AlCu4Sr2Ge3 [P-4m2] was studied in r²SCAN, where its wavelength of the dip in reflectivity equals 440 nm and its R at the reflectance dip equals 32 %.
Within r²SCAN, In4Pd4Ba3 [I-43m] is found to have a wavelength of the dip in reflectivity of 600 nm and a R at the reflectance dip of 42 %.
HgAgSr2 [Amm2] was studied in r²SCAN, where its wavelength of the dip in reflectivity equals 480 nm and its R at the reflectance dip equals 48 %.
Within r²SCAN, Al4Au3MgCa2 [P-4m2] is found to have a wavelength of the dip in reflectivity of 470 nm and a R at the reflectance dip of 43 %.
Bi2HgCaBa [Cmc21] was studied in r2SCAN+rVV10, where its wavelength of the dip in reflectivity equals 390 nm and its R at the reflectance dip equals 46 %.
Pt2RhSc4 [R-3m] was studied in r²SCAN, where its wavelength of the dip in reflectivity equals 420 nm and its R at the reflectance dip equals 30 %.
Within r²SCAN, Ca12Pd6Bi [Im-3] is found to have a wavelength of the dip in reflectivity of 610 nm and a R at the reflectance dip of 42 %.
Within r²SCAN, Zr2Ag [I4/mmm] is found to have a wavelength of the dip in reflectivity of 560 nm and a R at the reflectance dip of 56 %.